Simulation summary

| compound | symmetry | theory | result |
|---|---|---|---|
| Sr$_2$MgMoO$_6$ | #87 | CHGNet 0.3.0 (machine-learned potential) | cell volume V 255.7 Å³; number of formula units Z 2 |
| SrHg$_2$In$_2$ | #139 | r2SCAN+rVV10 | cell volume V (Z = 2) 265.7 Å³ |
| L21 Co$_2$MnSi | - | PBE | cell volume V (Z = 4) 178.2 Å³ |
| Co$_7$Ag | #187 | MACE-MPA-0 (machine-learned potential) | cell volume V 94.56 Å³; number of formula units Z 1 |
| HfSi3C4 | R3m | PBEsol | cell volume V (hexagonal axes) 278.7 Å³; number of atoms in the cell 24 |
| Ag2WS4 | I-42m | r2SCAN+rVV10 | cell volume V 335.4 Å³; number of formula units Z 2 |
| Mg2Rh5GeB2 | P4/mbm | r2SCAN | cell volume V (Z = 2) 253.4 Å³; volume per atom 12.67 Å³ |
| KNa$_2$VSe$_4$ | #121 | HSE06 | cell volume V (Z = 2) 478.0 Å³; volume per atom 29.88 Å³ |
| CdSnO$_2$ | #99 | PBEsol | cell volume V (4 atoms) 67.79 Å³; volume per atom 16.95 Å³ |
| TaGe | #198 | r2SCAN | cell volume V (8 atoms) 133.3 Å³ |
| CsCd4Sb3 | P4/mmm | r2SCAN+rVV10 | cell volume V 253.8 Å³; number of formula units Z 1 |
| La$_6$Mn$_4$P$_4$O$_7$ | #166 | r2SCAN | cell volume V (hexagonal axes, 63 atoms) 1145 Å³; volume per atom 18.17 Å³ |